Calculated properties

With GGA-PBEsol, we obtain for TaCo3B2 (P6/mmm, no. 191) a cell volume (6 atoms) of 57.53 Å³.

With WC, we obtain for B2 AgMg (Pm-3m, no. 221) a unit cell volume of 35.51 Å³ and a number of formula units Z of 1.

With GGA-PBEsol, we obtain for Li6CS (P-6m2, no. 187) a volume of the conventional unit cell of 95.50 Å³ and a number of formula units Z of 1.

Calculations on CoFeC4 (R-3m, no. 166) with PET-OMat-S (machine-learned potential) yield a volume of the unit cell (hexagonal axes, Z = 3) of 141.2 Å³.

Calculations on PtAl4Si (P4/mmm) with PET-OMat-S (machine-learned potential) yield a unit-cell volume of 106.0 Å³ and a number of formula units Z of 1.

Calculations on KAg2Sb (Fm-3m) with GGA-PBEsol yield a unit cell volume (16 atoms) of 360.2 Å³ and a volume per atom of 22.51 Å³.

With HSE, we obtain for Sr2AgMg (Amm2, no. 38) (remark: doubtful: it relaxed to a cell whose proportions differ from the given one's by over 8%) a cell volume V (8 atoms) of 290.6 Å³.

With r²SCAN, we obtain for ZrBeP2 (I-42d, no. 122) a cell volume V of 328.8 Å³ and a number of atoms in the cell of 16.

With HSE, we obtain for Cs2Ag2BeP2 (C2/m, no. 12) a cell volume V (14 atoms) of 490.0 Å³.

Calculations on Y2Si (Amm2, no. 38) with r²SCAN yield a unit cell volume (Z = 10) of 788.7 Å³.

With GGA-PBEsol, we obtain for TiAl3Co2Cu4 (Amm2, no. 38) a volume of the conventional unit cell (Z = 2) of 241.4 Å³ and a volume per atom of 12.07 Å³.

With PET-OMat-S (machine-learned potential), we obtain for Co4GaAl2Sn (Pmmm, no. 47) a unit cell volume of 101.9 Å³ and a number of atoms in the cell of 8.

Calculations on K2H2Te (C2/c, no. 15) with AM05 yield a volume of the unit cell of 557.2 Å³ and a number of atoms in the cell of 20.

With HSE, we obtain for Co8N (Fm-3m, no. 225) (remark: doubtful: the run may have ended in a false, metastable or unconverged electronic or spin state) a conventional cell volume of 388.7 Å³, a number of atoms in the cell of 36 and a volume per atom of 10.80 Å³.

Calculations on Sn2GeSi5 (Cm, no. 8) with PET-OMAD-S (machine-learned potential) yield a volume of the unit cell (16 atoms) of 377.2 Å³.

With r²SCAN, we obtain for Nb2Hf2C3 (I4/mmm, no. 139) a unit-cell volume (14 atoms) of 187.1 Å³.

Calculations on B2 AuZn (Pm-3m, no. 221) with GGA-PBE yield a unit-cell volume of 32.11 Å³, a number of atoms in the cell of 2 and a volume per atom of 16.05 Å³.

With GGA-PBEsol, we obtain for In2Al3P4Sb (Cm, no. 8) a volume of the conventional unit cell of 475.3 Å³ and a number of formula units Z of 2.

With GGA-PBE, we obtain for In4As3P (P-43m, no. 215) a unit cell volume (8 atoms) of 230.7 Å³.

Calculations on Li3Zn (Fm-3m) with PET-OMAD-S (machine-learned potential) yield a unit cell volume of 253.5 Å³ and a number of formula units Z of 4.

Calculations on PtO (F-43m, no. 216) with GGA-PBEsol yield a conventional cell volume (8 atoms) of 114.2 Å³.

With PET-OMat-S (machine-learned potential), we obtain for zinc-blende AlAs (F-43m) a volume of the unit cell of 188.4 Å³, a number of atoms in the cell of 8 and a volume per atom of 23.55 Å³.

With HSE, we obtain for Mn3NbO8 (Immm, no. 71) a conventional cell volume of 242.2 Å³, a number of formula units Z of 2 and a volume per atom of 10.09 Å³.

Calculations on Ni31Si12 (P321) with revPBE yield a unit cell volume (Z = 1) of 482.5 Å³.